SrSiN2 [I-42d] | DFT-r2SCAN | conventional cell volume (16 atoms) 210.1 Å³
Fe<sub>5</sub>Ni<sub>3</sub> [P4/mmm, tetragonal] | DFT-r2SCAN | conventional cell volume (Z = 1) 91.04 Å³
Cs3H2Br [P-3m1] | r2SCAN+rVV10 | conventional cell volume (6 atoms) 217.3 Å³
SrCa<sub>3</sub>Ag<sub>6</sub>Ge<sub>2</sub> [R3m, rhombohedral] | PET-MAD-S 1.6 (machine-learned potential) | conventional cell volume (hexagonal axes) 791.4 Å³ | number of formula units Z 3
La<sub>3</sub>PSe<sub>2</sub> [Immm, orthorhombic] | DFT-r2SCAN | conventional cell volume 338.8 Å³ | number of atoms in the cell 12 | volume per atom 28.23 Å³
NbMo3 [R-3m] | DFT-r2SCAN | conventional cell volume (hexagonal axes) 194.0 Å³ | number of formula units Z 3
cubic rubidium borohydride [F-43m, cubic] | PET-OMAD-S+D3(BJ) (machine-learned potential) | conventional cell volume (Z = 4) 301.4 Å³
ZnIn<sub>2</sub>S<sub>2</sub>Se<sub>2</sub> [P1, triclinic] | DFT-r2SCAN | conventional cell volume 180.9 Å³ | number of formula units Z 1 | volume per atom 25.84 Å³